DFT results

We ran HSEsol on BaSrHfO4 (#62) and found that its cell volume V is 435.4 Å³ and its number of formula units Z is 4.

We ran DFT-PBEsol on SrFeAlTiN2 (#11) and found that its cell volume V is 170.2 Å³ and its number of atoms in the cell is 12.

When In6Te3SeS4 (P1) is calculated with DFT-PBEsol, the cell volume V (14 atoms) is 353.1 Å³.

We ran r2SCAN+U on Pt2VO6 (#87) and found that its cell volume V (Z = 8) is 938.9 Å³ and its volume per atom is 13.04 Å³.

We ran MS2 on HfN (#216) and found that its cell volume V (8 atoms) is 115.3 Å³.

When KTlLa4O4Te3 (#65) is calculated with DFT-PBEsol, the cell volume V is 1257 Å³ and the number of atoms in the cell is 52.

We ran RPBE on D019 YAl3 and found that its cell volume V (Z = 2) is 161.9 Å³.

When NpF3 (#176) is calculated with DFT-PBEsol, the cell volume V is 124.0 Å³ and the number of formula units Z is 2.

When LaNiH4 (#63) is calculated with DFT-r2SCAN, the cell volume V (Z = 4) is 228.0 Å³ and the volume per atom is 9.500 Å³.

We ran OFR2 on LaPt4Ag (#216) and found that its cell volume V (24 atoms) is 437.3 Å³.

We ran DFT-r2SCAN on MgPd6Sn (#123) and found that its cell volume V is 125.0 Å³, its number of formula units Z is 1 and its volume per atom is 15.62 Å³.

We ran DFT-r2SCAN on CuVO3 (#63) and found that its cell volume V is 276.9 Å³ and its number of atoms in the cell is 20.